Simulation summary

compound  space group  method  remark  result
As3 Ga4 Sb1  Amm2  GFN1-xTB (tight binding)  -  unit-cell volume (16 atoms) 405.4 Å³
β-trigermanium tetranitride  -  r²SCAN+rVV10  -  conventional cell volume (Z = 2) 171.6 Å³
Hf3ZrN4  Pm-3m  DFT (r2SCAN)  -  volume of the unit cell (8 atoms) 93.60 Å³; volume per atom 11.70 Å³
MoPtNi2  I-4m2  GAM  -  unit cell volume (Z = 2) 105.1 Å³; volume per atom 13.14 Å³
Al1 Co2 Cu1 O4  C2/m  DFT (PBE)  -  unit cell volume (Z = 2) 164.5 Å³
La2Ti2O7  C2/m  PET-OMAD-S (machine-learned potential)  doubtful: it relaxed to a cell whose proportions differ from the given one's by over 8%  volume of the unit cell (22 atoms) 369.5 Å³; volume per atom 16.80 Å³
Fe1 Mn1 Ni2  P4/mmm  PET-OMat-S (machine-learned potential)  -  cell volume (4 atoms) 44.94 Å³; volume per atom 11.24 Å³
elemental sulfur  P3$_1$21  PET-MAD-S 1.6+D3(BJ) (machine-learned potential)  -  unit cell volume 74.74 Å³; number of atoms in the cell 3; volume per atom 24.91 Å³
tetragonal thallium monosulfide  I4/mcm  RPBE  -  volume of the conventional unit cell 488.5 Å³; number of atoms in the cell 16
Li1 Si4 Ti4  Pm  DFT (r2SCAN)  -  cell volume V 132.1 Å³; number of formula units Z 1
Ag1 Bi1 Br4  R$\bar{3}$m  PBE+D3(BJ)  -  cell volume V (hexagonal axes, 18 atoms) 517.0 Å³
HfCo15Ga16  Fm-3m  DFT (r2SCAN)  -  unit cell volume (Z = 4) 1554 Å³; volume per atom 12.14 Å³
FeNi4Ir2  C2/m  DFT (r2SCAN)  -  volume of the unit cell 167.9 Å³; number of formula units Z 2
Cs3 Cu6 Re1 Se8 Te4 Ti2  P1  r²SCANh  -  volume of the conventional unit cell 766.3 Å³; number of atoms in the cell 24
Rb4 S3 Te3  P1  r²SCAN+rVV10  -  cell volume V 340.5 Å³; number of atoms in the cell 10
Pt3 W1  P6$_3$/mmc  PET-OMat-S (machine-learned potential)  -  volume of the unit cell (8 atoms) 124.8 Å³